Simulation summary

crystal; space group; theory; result
Hf₅Mo₂Co₈Al₅ intermetallic; I4/mmm; DFT (r2SCAN); cell volume (Z = 2) 573.2 Å³
Fe7Cu; Fm-3m; EAM (force field); "cell volume (32 atoms) 382.0 Å³; volume per atom 11.94 Å³"
L11 NiCu; -; DFT (PBEsol); "cell volume (hexagonal axes) 64.63 Å³; number of formula units Z 3"
PbCaRu2O6; I-42m; MACE-MPA-0 (machine-learned potential); cell volume (20 atoms) 246.9 Å³
Be(SeCN)₂; Fdd2; r2SCAN+rVV10; "cell volume (56 atoms) 1282 Å³; volume per atom 22.90 Å³"
LiAg₃Cu₄Al₈Te₁₆; I-4; HSEsol; "cell volume 1803 Å³; number of formula units Z 2"
Mn3Te; P-1; DFT (r2SCAN); cell volume (8 atoms) 151.5 Å³
YZnSbO; P4/nmm; DFT (PBEsol); "cell volume 150.8 Å³; number of atoms in the cell 8; volume per atom 18.85 Å³"
Gd2Bi4O8ICl; I4/mmm; MACE-MPA-0 (machine-learned potential); "cell volume 591.0 Å³; number of formula units Z 2"
TiVO₂(OH)₄; C2; r2SCAN+rVV10; cell volume (24 atoms) 202.3 Å³
MnPt5Sb; P4/mmm; DFT (PBEsol); cell volume (7 atoms) 115.4 Å³
Zn₂In₂N₂SO; Pm; SevenNet-l3i5 (machine-learned potential); cell volume (8 atoms) 130.0 Å³